Calculations on rhombohedral lithium calcium cadmium oxide (Li6Ca2CdO6) (R-3, #148) with DFT-r2SCAN yield a unit cell volume (hexagonal axes, 45 atoms) of 463.0 Å³. With DFT-PBEsol, we obtain for rutile NbO2 a cell volume (Z = 2) of 69.96 Å³. With SCAN, we obtain for trigonal lithium titanium fluoride (Li2TiF6) (P-31m, #162) a volume of the unit cell of 89.37 Å³ and a number of formula units Z of 1. Calculations on tetragonal intermetallic TiTaIr2 (P4/mmm, #123) with PET-OMat-S (machine-learned potential) yield a cell volume (Z = 1) of 62.26 Å³. Calculations on monoclinic silver manganese iron oxide (AgMn2FeO6) (C2/m, #12) with r2SCAN+U yield a conventional cell volume of 257.6 Å³ and a number of formula units Z of 2. Calculations on tetragonal In2S2Te (I41md, #109) with optPBE-vdW yield a unit cell volume of 653.7 Å³ and a number of atoms in the cell of 20. Calculations on tetragonal intermetallic LaAu2Al2 (P4/nmm, #129) with DFT-r2SCAN yield a cell volume V (10 atoms) of 207.6 Å³. Calculations on CuPtMo2S6 (C2) with r2SCAN+rVV10 yield a cell volume (120 atoms) of 2378 Å³. With DFT-HSE06, we obtain for monoclinic CdZn5STe3Se2 (Pm, #6) a unit cell volume (12 atoms) of 315.5 Å³. With optB86b-vdW, we obtain for Cr4Pd (I4/m) a conventional cell volume of 125.5 Å³ and a number of atoms in the cell of 10. Calculations on Cs3CuCd2Cl9 (C2/m) with r2SCAN+U+rVV10 yield a unit cell volume of 811.5 Å³, a number of atoms in the cell of 30 and a volume per atom of 27.05 Å³. Calculations on trigonal cadmium mercury zinc sulfide (CdHgZnS3) (P3m1, #156) with DFT (LDA) yield a cell volume of 135.1 Å³ and a number of formula units Z of 1.